Calculated properties

We ran r²SCAN on Y3Cu2In3 (P-62m) and found that its imaginary part of the dielectric constant due to interband transitions at 0.5 eV is 37, its imaginary part of the dielectric constant due to interband transitions at 0.75 eV is 19, its imaginary part of the dielectric constant due to interband transitions at 1 eV is 29, its imaginary part of the dielectric constant due to interband transitions at 1.25 eV is 33, its imaginary part of the dielectric constant due to interband transitions at 1.5 eV is 27 and its imaginary part of the dielectric constant due to interband transitions at 2 eV is 14.

We ran r²SCAN on L12 Mn3Sb and found that its imaginary part of the dielectric constant due to interband transitions at 0.5 eV is 52, its imaginary part of the dielectric constant due to interband transitions at 0.75 eV is 34, its imaginary part of the dielectric constant due to interband transitions at 1 eV is 27, its imaginary part of the dielectric constant due to interband transitions at 1.25 eV is 23, its imaginary part of the dielectric constant due to interband transitions at 1.5 eV is 19 and its imaginary part of the dielectric constant due to interband transitions at 2 eV is 16.

When CaCo (R-3m) is calculated with r2SCAN+rVV10, the imaginary part of the dielectric constant due to interband transitions at 3 eV is 7.6 and the imaginary part of the dielectric constant due to interband transitions at 5 eV is 2.4.

When AlSn2Y2 (P4/mbm) is calculated with r²SCAN, the imaginary part of the dielectric constant due to interband transitions at 0.5 eV is 48, the imaginary part of the dielectric constant due to interband transitions at 0.75 eV is 34, the imaginary part of the dielectric constant due to interband transitions at 1 eV is 23, the imaginary part of the dielectric constant due to interband transitions at 1.25 eV is 21, the imaginary part of the dielectric constant due to interband transitions at 1.5 eV is 30 and the imaginary part of the dielectric constant due to interband transitions at 2 eV is 25.